DFT results

| Compound | Symmetry | Method | Result |
|---|---|---|---|
| zinc(II) hydroxide | Cmc2_1 | r2SCAN+rVV10 | unit cell volume (20 atoms) 173.0 Å³ |
| SrCoIrAs2 | I-4m2 | r2SCAN meta-GGA | unit cell volume 195.1 Å³; number of formula units Z 2; volume per atom 19.51 Å³ |
| AgMg23Cd7InO32 | Cm | r2SCANh | unit cell volume 1641 Å³; number of atoms in the cell 128; volume per atom 12.82 Å³ |
| HfZrCS | P6_3mc | OFR2 | unit cell volume 119.5 Å³; number of formula units Z 2 |
| Pt5Sn | Cmmm | r2SCAN+SOC | unit cell volume 191.4 Å³; number of atoms in the cell 12; volume per atom 15.95 Å³ |
| iron(III) oxyfluoride | P4_2/m | r2SCAN+U | unit cell volume 131.0 Å³; number of atoms in the cell 12 |
| BaSrMgPd | R3m | r2SCAN+SOC | unit cell volume (hexagonal axes) 464.3 Å³; number of formula units Z 3; volume per atom 38.69 Å³ |
| cadmium orthosilicate | C2/m | DFT (PBEsol) | unit cell volume (Z = 2) 151.7 Å³ |
| ZrMo2SiC4 | P3m1 | HSE06 hybrid DFT | unit cell volume (Z = 1) 101.6 Å³ |
| Ti3B3N | Cmcm | r2SCAN meta-GGA | unit cell volume 263.8 Å³; number of formula units Z 4 |
| ScRuIn | P-62m | r2SCAN meta-GGA | unit cell volume (Z = 3) 167.8 Å³ |
| La2SbO2 | I4/mmm | r2SCAN meta-GGA | unit cell volume 231.0 Å³; number of formula units Z 2 |